First-principles data

compound  space group  functional  bare plasma frequency ω_pl [eV]  r.m.s. Fermi speed [×10⁵ m/s]  ρλ [×10⁻¹⁶ Ω m²]  minimum plasma frequency [eV]  largest principal value of ω_p [eV]  product of bulk resistivity and mean free path (ρ_0λ) along the optimal axis [×10⁻¹⁶ Ω m²]
AgZn8  I4/mmm  r²SCAN  9.30  12.7  7.58  9.03  9.81  7.04
Cu2P3O10  P2_1/m  r²SCAN  0.34  0.74  328  0.22  0.48  186